First-principles data

Compound  Space group  Theory  Result
Mg-Ru-Sn compound MgRuSn4  I4/mcm  r2SCAN  elastic constant (C11) 174 GPa; elastic constant (C12) 38.7 GPa; elastic constant (C13) 42.5 GPa; elastic constant (C33) 167 GPa; elastic constant (C44) 48.5 GPa; elastic constant (C66) 59.1 GPa
SbO2F  Cc  r2SCAN  elastic constant (C44) 98.6 GPa; elastic constant (C55) 116 GPa; elastic constant (C66) 74.1 GPa; elastic constant (C15) 62.7 GPa; elastic constant (C25) -51.0 GPa; elastic constant (C35) 26.6 GPa
La2Au6Sn  P-3m1  r2SCAN  elastic constant (C11) 112 GPa; elastic constant (C12) 76.4 GPa; elastic constant (C13) 90.1 GPa; elastic constant (C33) 144 GPa; elastic constant (C44) 31.2 GPa; elastic constant (C14) 15.1 GPa
LaSb3Se6  P2_1/m  r2SCAN+rVV10  elastic constant (C11) 51.1 GPa; elastic constant (C12) 24.3 GPa; elastic constant (C13) 20.5 GPa; elastic constant (C22) 80.8 GPa; elastic constant (C23) 16.9 GPa; elastic constant (C33) 36.1 GPa
calcium zinc oxysulfide  Cmc2_1  r2SCAN  elastic constant (C44) 34.1 GPa; elastic constant (C55) 29.7 GPa; elastic constant (C66) 43.4 GPa
1H-CaAlSi  P-6m2  r2SCAN  elastic constant (C11) 158 GPa; elastic constant (C12) 65.3 GPa; elastic constant (C13) 17.5 GPa; elastic constant (C33) 80.7 GPa; elastic constant (C44) 38.6 GPa
Ba2Cu(AsO4)2  P-1  r2SCAN  elastic constant (C44) 17.2 GPa; elastic constant (C55) 33.5 GPa; elastic constant (C66) 35.0 GPa; elastic constant (C14) 0.3 GPa; elastic constant (C15) -9.8 GPa; elastic constant (C16) -19.6 GPa
silver cadmium aluminum selenide AgCd2AlSe4  I-42m  r2SCAN+rVV10  elastic constant (C11) 72.2 GPa; elastic constant (C12) 51.4 GPa; elastic constant (C13) 51.3 GPa; elastic constant (C33) 65.6 GPa; elastic constant (C44) 22.3 GPa; elastic constant (C66) 23.0 GPa
HgV2(P2O7)2  P-1  r2SCAN+U  elastic constant (C45) -15.8 GPa; elastic constant (C46) -8.4 GPa; elastic constant (C56) 16.0 GPa
C6H12N4OS  P-1  r2SCAN+rVV10  elastic constant (C44) 8.0 GPa; elastic constant (C55) 15.2 GPa; elastic constant (C66) 11.5 GPa; elastic constant (C14) 6.2 GPa; elastic constant (C15) -8.4 GPa; elastic constant (C16) -8.0 GPa
Mn2VSbO6  P2_1/c  r2SCAN+U  elastic constant (C46) -1.4 GPa
Ta2VPt  Ama2  r2SCAN  elastic constant (C44) 161 GPa; elastic constant (C55) 86.0 GPa; elastic constant (C66) 86.2 GPa
Y-Cr-Fe compound YCrFe11  Imm2  r2SCAN  elastic constant (C44) 60.7 GPa; elastic constant (C55) 73.9 GPa; elastic constant (C66) 81.8 GPa
C12H10N2NiO4  C2/c  r2SCAN+rVV10  elastic constant (C46) -2.6 GPa
titanium tantalum niobium carbide Ti2TaNbC4  P2/m  r2SCAN  elastic constant (C46) 17.9 GPa
In2SiSeS2  P-1  r2SCAN+rVV10  elastic constant (C11) 37.5 GPa; elastic constant (C12) 8.4 GPa; elastic constant (C13) 10.9 GPa; elastic constant (C22) 40.4 GPa; elastic constant (C23) 8.5 GPa; elastic constant (C33) 43.6 GPa